Calculated properties

crystal, functional, volume of the unit cell (2 atoms) [Å³]
CsCl-type cobalt aluminide, MACE-MPA-0 (machine-learned potential), 23.16